r2SCAN predicts that LiBF<sub>4</sub> (P3<sub>1</sub>21) has a unit cell volume (Z = 3) of 219.1 Å³.

r2SCAN gives MgNa<sub>6</sub>Si<sub>8</sub> (Pa-3) a volume of the unit cell of 1553 Å³, a number of formula units Z of 4 and a volume per atom of 25.88 Å³.

LDA predicts that Ca<sub>2</sub>BaP<sub>2</sub> (P-3m1) has a unit cell volume (Z = 1) of 145.2 Å³ and a volume per atom of 29.04 Å³.

r²SCAN+rVV10 predicts that InAlSe3 (P61) has a conventional cell volume (Z = 6) of 796.5 Å³.

MACE-MPA-0 (machine-learned potential) gives Sc<sub>3</sub>LuO<sub>6</sub> (R3) a unit cell volume (hexagonal axes, 30 atoms) of 370.3 Å³.

MACE-MPA-0 (machine-learned potential) predicts that stannite-type ZnCu<sub>2</sub>SiS<sub>4</sub> has a cell volume (Z = 2) of 295.4 Å³.

r2SCAN gives Mn<sub>5</sub>KGe<sub>3</sub> (I4/mmm) a unit cell volume (Z = 4) of 657.7 Å³ and a volume per atom of 18.27 Å³.

PBEsol gives CoMnLaP<sub>2</sub> (F222) a cell volume V of 927.9 Å³, a number of atoms in the cell of 60 and a volume per atom of 15.46 Å³.

r²SCAN+D3(BJ) gives C<sub>13</sub>H<sub>9</sub>BrN<sub>2</sub>O<sub>2</sub>Te (P2<sub>1</sub>/c) a unit-cell volume of 1230 Å³ and a number of atoms in the cell of 112.

r2SCAN predicts that Zr<sub>3</sub>Sc<sub>6</sub>BaC<sub>6</sub> (C2/m) has a cell volume (32 atoms) of 716.2 Å³.

PBEsol gives Al<sub>6</sub>Ta<sub>3</sub>Hf<sub>2</sub> (Cmmm) a cell volume V of 372.9 Å³, a number of atoms in the cell of 22 and a volume per atom of 16.95 Å³.

r2SCAN predicts that Sn<sub>3</sub>Si<sub>5</sub>C<sub>4</sub>Ge<sub>4</sub> (Cm) has a volume of the unit cell of 554.8 Å³ and a number of atoms in the cell of 32.

HSE06 gives In<sub>2</sub>ZnHf (P4/mmm) a cell volume (4 atoms) of 79.64 Å³.

PET-OMAD-S (machine-learned potential) predicts that Ta<sub>2</sub>S<sub>5</sub> (I4/mmm) has a unit cell volume of 465.7 Å³ and a number of formula units Z of 2.

PBE predicts that Sn<sub>9</sub>Ni<sub>7</sub>Sr<sub>4</sub> (P-4m2) has a unit cell volume (Z = 1) of 441.0 Å³.

r2SCAN gives RuV<sub>3</sub>Zr<sub>2</sub> (P6<sub>3</sub>/mmc) a volume of the conventional unit cell of 197.9 Å³, a number of formula units Z of 2 and a volume per atom of 16.49 Å³.